Simulation summary

According to r2SCAN+rVV10, C$_{11}$H$_{10}$F$_{2}$O$_{2}$ (space group P$\bar{1}$) has a C$_{11}$ of 19.4 GPa, a C$_{12}$ of 10.6 GPa, a C$_{13}$ of 12.0 GPa, a C$_{22}$ of 19.3 GPa, a C$_{23}$ of 11.7 GPa and a C$_{33}$ of 14.3 GPa. At the r2SCAN level, Mg$_{8}$Pd$_{2}$In (space group C2/m) shows a C$_{11}$ of 69.4 GPa, a C$_{12}$ of 28.1 GPa, a C$_{13}$ of 38.0 GPa, a C$_{22}$ of 102 GPa, a C$_{23}$ of 47.2 GPa and a C$_{33}$ of 96.8 GPa. At the r2SCAN level, Sc$_{2}$PtCuAl$_{4}$ (space group Amm2) shows a C$_{44}$ of 65.5 GPa, a C$_{55}$ of 76.4 GPa and a C$_{66}$ of 109 GPa. According to r2SCAN, Ti$_{2}$Ni$_{2}$GaBi (space group I$\bar{4}$2d) has a C$_{11}$ of 228 GPa, a C$_{12}$ of 85.3 GPa, a C$_{13}$ of 81.9 GPa, a C$_{33}$ of 224 GPa, a C$_{44}$ of 71.8 GPa and a C$_{66}$ of 72.7 GPa. At the r2SCAN+rVV10 level, Y$_{6}$Te$_{3}$Se$_{2}$ (space group R$\bar{3}$m) shows a C$_{11}$ of 113 GPa, a C$_{12}$ of 29.2 GPa, a C$_{13}$ of 57.7 GPa, a C$_{33}$ of 98.8 GPa, a C$_{44}$ of 48.3 GPa and a C$_{14}$ of -22.7 GPa. At the r2SCAN level, TlSnSbO6 (space group P42nm) shows a C$_{11}$ of 220 GPa, a C$_{12}$ of 157 GPa, a C$_{13}$ of 141 GPa, a C$_{33}$ of 381 GPa, a C$_{44}$ of 67.8 GPa and a C$_{66}$ of 172 GPa. According to r2SCAN+rVV10, C$_{3}$H$_{11}$ClNOP (space group P$\bar{1}$) has a C$_{44}$ of 3.9 GPa, a C$_{55}$ of 7.6 GPa, a C$_{66}$ of 5.9 GPa, a C$_{14}$ of 0.4 GPa, a C$_{15}$ of 2.6 GPa and a C$_{16}$ of -1.9 GPa. According to r2SCAN+rVV10, Sr$_{2}$NiCu (space group P6$_{3}$/mmc) has a C$_{11}$ of 64.4 GPa, a C$_{12}$ of 26.4 GPa, a C$_{13}$ of 11.1 GPa, a C$_{33}$ of 37.8 GPa and a C$_{44}$ of 5.3 GPa.